DFT results

We ran r2SCAN on hexagonal AuCuSr2As2 (space group P-6m2) and found that its modulus of rigidity (G) is 38.7 GPa, its modulus of elasticity in tension is 96.5 GPa, its Poisson's ratio is 0.25, its density is 6.84 g/cc, its K is 59.9 GPa and its universal elastic anisotropy index is 0.31.

When tetragonal Ga2Mn2Pa (space group I4/mmm) is calculated with r2SCAN, the modulus of rigidity (G) is 57 GPa and the modulus of elasticity in tension is 142 GPa.

We ran r2SCAN on tetragonal AuIrHf4 (space group P4/mmm) and found that its modulus of rigidity (G) is 63.2 GPa, its modulus of elasticity in tension is 167 GPa, its Poisson's ratio is 0.32, its density is 15.6 g/cc, its K is 157 GPa and its universal elastic anisotropy index is 0.63.

We ran r2SCAN on tetragonal Zn5Sc4Y (space group P4/mmm) and found that its modulus of rigidity (G) is 47.3 GPa, its modulus of elasticity in tension is 118 GPa, its Poisson's ratio is 0.25, its density is 5.13 g/cc, its K is 78.5 GPa and its universal elastic anisotropy index is 1.1.

We ran r2SCAN+U on tetragonal Cu3O2 (space group I41/amd) and found that its modulus of rigidity (G) is 36 GPa and its modulus of elasticity in tension is 99 GPa.

When orthorhombic Ga8Fe2La (space group Pbam) is calculated with r2SCAN, the modulus of rigidity (G) is 60.7 GPa, the modulus of elasticity in tension is 148 GPa, the Poisson's ratio is 0.22, the density is 7.34 g/cc, the K is 88.3 GPa and the universal elastic anisotropy index is 0.03.

When HfTiNb6 (space group Cmmm) is calculated with r2SCAN, the modulus of rigidity (G) is 30.2 GPa, the modulus of elasticity in tension is 85.0 GPa, the Poisson's ratio is 0.41, the density is 8.89 g/cc, the K is 152 GPa and the universal elastic anisotropy index is 0.45.

We ran r2SCAN on rhombohedral BiRh3Ca2 (space group R-3m) and found that its modulus of rigidity (G) is 43.7 GPa, its modulus of elasticity in tension is 116 GPa, its Poisson's ratio is 0.32, its density is 8.36 g/cc, its K is 109 GPa and its universal elastic anisotropy index is 0.71.

We ran r2SCAN on tetragonal ZnPtSrSi2 (space group I-4m2) and found that its modulus of rigidity (G) is 55.6 GPa, its modulus of elasticity in tension is 141 GPa, its Poisson's ratio is 0.27, its density is 7.33 g/cc, its K is 101 GPa and its universal elastic anisotropy index is 0.25.

When tetragonal CuZrY2 (space group P4/mmm) is calculated with r2SCAN, the modulus of rigidity (G) is 33.4 GPa, the modulus of elasticity in tension is 85.7 GPa, the Poisson's ratio is 0.28, the density is 5.73 g/cc, the K is 65.1 GPa and the universal elastic anisotropy index is 0.73.

We ran r2SCAN on rhombohedral SrGe7P12 (space group R-3) and found that its modulus of rigidity (G) is 35.4 GPa, its modulus of elasticity in tension is 85.7 GPa, its Poisson's ratio is 0.21, its density is 3.74 g/cc, its K is 49.1 GPa and its universal elastic anisotropy index is 0.37.

We ran r2SCAN on rhombohedral GaRu4Ti3 (space group R-3m) and found that its modulus of rigidity (G) is 106 GPa, its modulus of elasticity in tension is 275 GPa, its Poisson's ratio is 0.30, its density is 9.07 g/cc, its K is 231 GPa and its universal elastic anisotropy index is 0.09.

When monoclinic CoY6Se5 (space group C2/m) is calculated with r2SCAN, the modulus of rigidity (G) is 43.5 GPa, the modulus of elasticity in tension is 107 GPa, the Poisson's ratio is 0.23, the density is 5.63 g/cc, the K is 66.8 GPa and the universal elastic anisotropy index is 0.26.

We ran r2SCAN on trigonal BiBaSbO6 (space group P-31c) and found that its modulus of rigidity (G) is 37.0 GPa, its modulus of elasticity in tension is 97.0 GPa, its Poisson's ratio is 0.31, its density is 6.25 g/cc, its K is 78.0 GPa and its universal elastic anisotropy index is 1.2.

When tetragonal V5SiC2 (space group I4/mcm) is calculated with r2SCAN, the modulus of rigidity (G) is 184 GPa and the modulus of elasticity in tension is 446 GPa.

When Hf5BN4 (space group I4/m) is calculated with r2SCAN, the modulus of rigidity (G) is 181 GPa, the modulus of elasticity in tension is 439 GPa, the Poisson's ratio is 0.21, the density is 13.2 g/cc, the K is 255 GPa and the universal elastic anisotropy index is 0.08.

We ran r2SCAN+rVV10 on rhombohedral gallium(II) sulfide (GaS) (space group R-3m) and found that its modulus of rigidity (G) is 23 GPa and its modulus of elasticity in tension is 57 GPa.

When Li5AsO5 (space group C2/m) is calculated with r2SCAN, the modulus of rigidity (G) is 80 GPa and the modulus of elasticity in tension is 191 GPa.

When monoclinic Cs2Hg3I8·H2O (space group Cm) is calculated with r2SCAN+rVV10, the modulus of rigidity (G) is 5.6 GPa, the modulus of elasticity in tension is 14.7 GPa, the Poisson's ratio is 0.30, the density is 5.41 g/cc, the K is 12.4 GPa and the universal elastic anisotropy index is 0.91.

When Y4ZnS3 (space group I4/mmm) is calculated with r2SCAN, the modulus of rigidity (G) is 52.6 GPa, the modulus of elasticity in tension is 130 GPa, the Poisson's ratio is 0.24, the density is 4.86 g/cc, the K is 83.9 GPa and the universal elastic anisotropy index is 0.89.

We ran r2SCAN on tetragonal ZnHfSc (space group I4mm) and found that its modulus of rigidity (G) is 50.6 GPa, its modulus of elasticity in tension is 128 GPa, its Poisson's ratio is 0.27, its density is 8.05 g/cc, its K is 91.2 GPa and its universal elastic anisotropy index is 1.1.

When trigonal strontium zinc oxide (SrZnO2) (space group P3121) is calculated with r2SCAN, the modulus of rigidity (G) is 33 GPa and the modulus of elasticity in tension is 89 GPa.

When tetragonal Sn2GaY (space group I4/mmm) is calculated with r2SCAN, the modulus of rigidity (G) is 36.5 GPa, the modulus of elasticity in tension is 92.3 GPa, the Poisson's ratio is 0.27, the density is 6.96 g/cc, the K is 65.5 GPa and the universal elastic anisotropy index is 0.59.

When monoclinic MnRbPO4 (space group P21) is calculated with r2SCAN+U, the modulus of rigidity (G) is 16.5 GPa, the modulus of elasticity in tension is 43.3 GPa, the Poisson's ratio is 0.31, the density is 3.49 g/cc, the K is 36.9 GPa and the universal elastic anisotropy index is 0.61.